r2SCAN+rVV10 gives CuZn(110) on BeAl2O4(100) (olivine structure) (remark: this method failed a lab check: a work of adhesion's change between two substrates) a work of separation of 1.59 J/m2, an adhesion work (no more than twice the surface energy of the metal) of 1.59 J/m2 and an angle of contact of 91 °. r2SCAN+rVV10 predicts that Pnma Ir2Si(010) on Pca21 ZrO2(110) (remark: this method failed a lab check: work of separation) has a work of separation of 2.29 J/m2. r2SCAN+rVV10 predicts that R3m MoS2(0001) on Fdd2 PdF4(110), fit 2 has a work of separation of 0.470 J/m2, a minimum interfacial distance of 2.71 Å and an interface dipole Δ of -3.18 eV. r2SCAN+rVV10 gives Fm-3m PtIn2(111) on R32 Ni3S2(21-31) a work of separation of 1.04 J/m2, a minimum interfacial distance of 2.47 Å and a contact potential difference Φ(PtIn2) − Φ(Ni3S2) of -1.11 eV. r2SCAN+rVV10 predicts that tetragonal NaMgAs (001) covered by tetragonal SnO2 (100) has a work of separation of 0.613 J/m2, a minimum interfacial distance of 2.28 Å and an interface dipole Δ of 2.64 eV. r2SCAN+rVV10 gives Fm-3m BaS(100) on R-3m RbPrSe2(10-14) a work of separation of 0.880 J/m2, a minimum interfacial distance of 2.97 Å and an interface dipole Δ of -0.621 eV. r2SCAN+rVV10 predicts that F-43m CuI(110) on F-43m TmNiSb(110) has a work of separation of 1.57 J/m2, a minimum interfacial distance of 2.53 Å and an interface dipole Δ of 0.66 eV. r2SCAN+rVV10 gives TiSi2 (010) (Cmcm) covered by orthorhombic ZrSi2 (010), coincidence cell 2 a work of separation of 4.74 J/m2, a minimum interfacial distance of 2.79 Å and a contact potential difference Φ(ZrSi2) − Φ(TiSi2) of -1.77 eV. r2SCAN+rVV10 gives the TiO2 (110) (brookite type)/Fe (110) interface (remark: this method failed a lab check: a work of adhesion's change between two substrates) a work of separation of 1.65 J/m2, an adhesion work (no more than twice the surface energy of the metal) of 1.65 J/m2 and an angle of contact of 115 °. r2SCAN+rVV10 gives W (100) (Pm-3n) covered by trigonal Ta2N (10-10) a work of separation of 5.77 J/m2, a minimum interfacial distance of 2.08 Å and a contact potential difference Φ(Ta2N) − Φ(W) of -0.188 eV. r2SCAN+rVV10 gives Fd-3m ZnGa2O4(110) on Pnma GdScO3(001) a work of separation of 2.60 J/m2 and a minimum interfacial distance of 1.82 Å. r2SCAN+rVV10 gives the FeSi-type RhSi (001)/Ni (111) interface (remark: this method failed its lab check) a work of separation of 3.55 J/m2, an adhesion work (no more than twice the surface energy of the metal) of 3.55 J/m2 and an angle of contact of 64 °.